## epsilon-molybdic anhydride, substitutional Bi on the Mo site (Bi_Mo), 1 out of 8
r²SCAN results
remark: doubtful: it includes the strain energy of another functional's geometry
substitution energy: 7.78 eV

## SrLaPt2Ga2 (P-3m1)
HSE06 results
lowest q = 0 optical phonon frequency ν_opt (minus sign if imaginary): 57.07 cm⁻¹

## tetragonal Ca2C (#123)
HSE06 results
computed energy band gap: 0.00 eV

## cubic Er4NiGa12 (#229)
r²SCAN results
450 nm reflectance: 65 %
550 nm reflectance: 66 %
633 nm reflectance: 64 %
650 nm reflectance: 64 %